First-principles data

Compound & Symmetry & Functional & Result \\
\hline
KTe$_2$ & C2/c & r²SCAN+rVV10 & unit cell volume 913.0 Å³; number of formula units Z 8; volume per atom 38.04 Å³ \\
LiHfPd & P4/nmm & r2SCAN & volume of the conventional unit cell 102.4 Å³; number of formula units Z 2 \\
antiperovskite Ca3SnO & Pm-3m & HSE06 & unit cell volume (5 atoms) 112.5 Å³; volume per atom 22.50 Å³ \\
gamma-P3N5 & Imm2 & rSCAN & unit-cell volume 148.2 Å³; number of atoms in the cell 16 \\